DFT results

TiNiLi2O4 (P2/m) | a learned potential, harmonic, on a structure that the potential relaxed and DFT didn't | MLIP ratio of the top to the bottom of the first phonon gap (1 if gapless) 1 | vibrational zero-point energy calculated with a machine learning force field 69.3 meV per atom | vibrational entropy at 298 K by a learned potential 130.4 J/(mol K)
Zn3Pt4Mg2 (C2/m) | DFT-r2SCAN | energy above the ground-state hull 51 meV per atom | crystal binding energy relative to isolated atoms 4.07 eV/atom | density of states at the Fermi energy 0.27 per eV per atom | γ_band 5.67 mJ/(mol K²) | density ρ 12.79 g/cc | heat of formation with spin-orbit effects included -0.639 eV/atom
Cu3Sn with 6/30 of the Cu sublattice occupied by Au and 1/10 of the Sn sublattice by Zn | DFT-r2SCAN | volume change on formation from the elements -7.45 % | ΔfH -0.0177 eV/atom | energy with respect to the most stable combination of other phases 0.055 eV/atom
Sm4Fe3B6 (C2/m) | DFT-r2SCAN | density of states at the Fermi energy 0.27 per eV per atom | γ_band 8.5 mJ/(mol K²) | density ρ 7.40 g/cc | net non-4f magnetic moment 0.00 μB per formula unit
IrCoSrO6 (P312) | r²SCAN+U | vibrational entropy at 50 K 16.2 J/(mol K) | vibrational entropy at 100 K 49.5 J/(mol K) | vibrational entropy at 200 K 117.9 J/(mol K) | vibrational entropy at 298 K 178.2 J/(mol K) | vibrational entropy at 600 K 311.4 J/(mol K) | vibrational entropy at 1000 K 420.3 J/(mol K)
La4InGe (P21/m) | DFT-r2SCAN | energy above the ground-state hull 44 meV per atom | crystal binding energy relative to isolated atoms 4.26 eV/atom | density of states at the Fermi energy 0.62 per eV per atom | γ_band 8.76 mJ/(mol K²) | density ρ 6.44 g/cc
GaPdZr2 (P4/mmm) | PBEsol+DMFT | electronic heat capacity coefficient 6.384 mJ/(mol K²)
CaZn2P2 (P-3m1) | DFT-r2SCAN | vibrational entropy at 50 K 11.5 J/(mol K) | vibrational entropy at 100 K 44.5 J/(mol K) | vibrational entropy at 200 K 105.5 J/(mol K) | vibrational entropy at 298 K 149.0 J/(mol K) | vibrational entropy at 600 K 232.5 J/(mol K) | vibrational entropy at 1000 K 295.5 J/(mol K)
BiRh (Pnma) | DFT-r2SCAN | energy above the ground-state hull 16 meV per atom | crystal binding energy relative to isolated atoms 4.04 eV/atom | density of states at the Fermi energy 0.45 per eV per atom | γ_band 2.14 mJ/(mol K²) | density ρ 12.61 g/cc | heat of formation with spin-orbit effects included -0.096 eV/atom [measured: BiRh (P63/mmc): density 12.65 g/cm³ (pycnometric)]
VZrSi (I4/mmm) | DFT-r2SCAN | energy above the ground-state hull 13 meV per atom | crystal binding energy relative to isolated atoms 5.81 eV/atom | density of states at the Fermi energy 0.42 per eV per atom | γ_band 3.00 mJ/(mol K²) | density ρ 5.73 g/cc
Ag2IrMg4 (R-3m) | DFT-r2SCAN | energy above the ground-state hull 73 meV per atom | crystal binding energy relative to isolated atoms 3.02 eV/atom | density of states at the Fermi energy 0.42 per eV per atom | γ_band 6.86 mJ/(mol K²) | density ρ 6.41 g/cc | heat of formation with spin-orbit effects included -0.200 eV/atom
Bi3Ga4As (P-43m) | r²SCAN+rVV10 | energy above the ground-state hull 47 meV per atom | crystal binding energy relative to isolated atoms 2.92 eV/atom | density of states at the Fermi energy 0.03 per eV per atom | γ_band 0.64 mJ/(mol K²) | density ρ 7.00 g/cc | heat of formation with spin-orbit effects included -0.042 eV/atom
rhombohedral Lu6MoO12 (R-3) | r²SCAN, quasi-harmonic to first order, at constant pressure, with the electrons' part, if any | r2SCAN-calculated heat capacity Cp at 300 K 382 J/(mol K)
cubic In5AgS8 | DFT-r2SCAN | heat capacity Cv at 50 K 101 J/(mol K) | heat capacity Cv at 100 K 203 J/(mol K) | heat capacity Cv at 200 K 294 J/(mol K) | heat capacity Cv at 298 K 322 J/(mol K) | heat capacity Cv at 600 K 342 J/(mol K) | heat capacity Cv at 1000 K 347 J/(mol K)
CrNa2Cl4 (P21/c) | r²SCAN+U | heat capacity Cv at 50 K 57.4 J/(mol K) | heat capacity Cv at 100 K 116.9 J/(mol K) | heat capacity Cv at 200 K 155.4 J/(mol K) | heat capacity Cv at 298 K 165.2 J/(mol K) | heat capacity Cv at 600 K 172.2 J/(mol K) | heat capacity Cv at 1000 K 173.6 J/(mol K)
Ti2N (R-3m), in the unit cell of Hf2N | PBEsol+DMFT | electronic heat capacity coefficient 8.904 mJ/(mol K²)
VNaTe3 (C2221) | PBEsol+DMFT | electronic heat capacity coefficient 3.585 mJ/(mol K²)
NbRbO3 (P4mm) | DFT-r2SCAN | vibrational entropy at 50 K 13.5 J/(mol K) | vibrational entropy at 100 K 40.0 J/(mol K) | vibrational entropy at 200 K 87.0 J/(mol K) | vibrational entropy at 298 K 124.0 J/(mol K) | vibrational entropy at 600 K 200.5 J/(mol K) | vibrational entropy at 1000 K 261.5 J/(mol K)
Hf3N4 (C2/m) | DFT-r2SCAN | heat capacity Cv at 50 K 25.2 J/(mol K) | heat capacity Cv at 100 K 57.4 J/(mol K) | heat capacity Cv at 200 K 103.6 J/(mol K) | heat capacity Cv at 298 K 131.6 J/(mol K) | heat capacity Cv at 600 K 161.0 J/(mol K) | heat capacity Cv at 1000 K 169.4 J/(mol K)
InIr2Ca2Ge3 (Cm) | DFT-r2SCAN | energy above the ground-state hull 73 meV per atom | crystal binding energy relative to isolated atoms 4.66 eV/atom | density of states at the Fermi energy 0.37 per eV per atom | γ_band 7.04 mJ/(mol K²) | density ρ 8.40 g/cc | heat of formation with spin-orbit effects included -0.598 eV/atom
Sn3Pt4PdSr2 (P-4m2) | DFT-r2SCAN | energy above the ground-state hull 65 meV per atom | crystal binding energy relative to isolated atoms 4.78 eV/atom | density of states at the Fermi energy 0.50 per eV per atom | γ_band 11.7 mJ/(mol K²) | density ρ 10.62 g/cc | heat of formation with spin-orbit effects included -0.735 eV/atom
NbTi (Pmma) | DFT-r2SCAN | energy above the ground-state hull 53 meV per atom | crystal binding energy relative to isolated atoms 5.51 eV/atom | density of states at the Fermi energy 1.42 per eV per atom | γ_band 6.68 mJ/(mol K²) | density ρ 6.60 g/cc [measured: Ti0.5Nb0.5 (alloy, Im-3m): Sommerfeld coefficient 10.76 mJ/(mol K²) (normal state, low-temperature specific heat)]
ordered Sc3Ta0.5Nb0.5O (Fm-3m) | PBEsol+DMFT | electronic heat capacity coefficient 19.100 mJ/(mol K²)
HfFeGa2 (Pnma) | DFT-r2SCAN | energy above the ground-state hull 3 meV per atom | crystal binding energy relative to isolated atoms 4.58 eV/atom | density of states at the Fermi energy 0.45 per eV per atom | γ_band 4.24 mJ/(mol K²) | density ρ 10.09 g/cc | heat of formation with spin-orbit effects included -0.404 eV/atom